compound & space group & functional & result \\
\hline
rock-salt ZrN & Fm-3m & LDA & cell volume 93.13 Å³; number of formula units Z 4 \\
Sr-La compound Sr3La4 & Cm & WC & cell volume V 560.5 Å³; number of formula units Z 2 \\
B2 AlNi & - & PET-MAD-S 1.6 (machine-learned potential) & cell volume (Z = 1) 23.46 Å³; volume per atom 11.73 Å³ \\
W2MoSi6 (tungsten molybdenum silicide) & C222 & r2SCAN & conventional cell volume (Z = 2) 239.9 Å³ \\
CsZnSb2 (cesium zinc antimonide) & P21/c & r2SCAN & conventional cell volume 622.9 Å³; number of formula units Z 4 \\
NbWO5 & Pnma & r2SCAN+U & volume of the unit cell 387.5 Å³; number of formula units Z 4; volume per atom 13.84 Å³ \\
BaTi8Sn7O24 (barium titanium tin oxide) & R3 & r2SCAN & unit cell volume (hexagonal axes) 1909 Å³; number of atoms in the cell 120; volume per atom 15.91 Å³ \\
Ba2NH & P-3m1 & vdW-DF2 & cell volume 100.8 Å³; number of atoms in the cell 4 \\
hcp Fe & P63/mmc & HSE06 & cell volume V (2 atoms) 19.18 Å³; volume per atom 9.591 Å³ \\
TiIr3 & P63/mmc & r2SCAN+SOC & cell volume (Z = 2) 114.6 Å³ \\
PtBeSi & Pnma & r2SCAN & cell volume (Z = 4) 158.5 Å³; volume per atom 13.21 Å³ \\
NbTe & P-6m2 & r2SCAN & volume of the conventional unit cell (Z = 1) 43.35 Å³ \\
MgAg6Zn & P4/mmm & r2SCAN & volume of the conventional unit cell 135.7 Å³; number of atoms in the cell 8 \\
Zr-Co compound ZrCo2 & Fd-3m & optB86b-vdW & conventional cell volume (Z = 8) 319.7 Å³ \\
PbZrO4 (lead zirconium oxide) & I41/a & r2SCAN+rVV10 & volume of the conventional unit cell (Z = 4) 289.2 Å³ \\
ordered Cd0.5Hg0.5Se & R-3m & r2SCAN & cell volume (hexagonal axes) 280.6 Å³; number of atoms in the cell 12 \\